Calculated properties

CaO; DFT-PBEsol; conventional cell volume (Z = 4): 108.9 Å³
CaPdIn in P-62m; DFT-r2SCAN; cell volume (Z = 3): 202.6 Å³; volume per atom: 22.51 Å³
monoclinic CoI2O6 in P21, no. 4; PET-OMat-S (machine-learned potential); volume of the unit cell (Z = 2): 278.4 Å³; volume per atom: 15.47 Å³
orthorhombic B3C5La2 in Amm2, no. 38; DFT-r2SCAN; unit cell volume (20 atoms): 228.0 Å³; volume per atom: 11.40 Å³
delta-NW; CHGNet 0.3.0 (machine-learned potential); volume of the conventional unit cell (Z = 1): 20.80 Å³
monoclinic GdHO8W2 in Pc, no. 7; r²SCAN+U; unit cell volume: 305.0 Å³; number of formula units Z: 2; volume per atom: 12.71 Å³
orthorhombic CdLa2Si2 in Immm, no. 71; r²SCAN+rVV10; unit cell volume: 247.3 Å³; number of atoms in the cell: 10
orthorhombic Li5N4Tc in Pmmn, no. 59; DFT-r2SCAN; cell volume V (Z = 2): 212.2 Å³
tetragonal Ag2AlTi2 in I4/mmm, no. 139; DFT-r2SCAN; unit cell volume: 167.2 Å³; number of formula units Z: 2
tetragonal MgNbPt2 in P4/mmm, no. 123; DFT (LDA); unit cell volume: 60.90 Å³; number of atoms in the cell: 4; volume per atom: 15.23 Å³
orthorhombic GaInN3Sc in Imm2, no. 44; DFT-PBEsol; unit cell volume (12 atoms): 133.7 Å³
tetragonal Al3Fe2Ru in P4/mmm, no. 123; SevenNet-l3i5 (machine-learned potential); unit cell volume (Z = 1): 73.57 Å³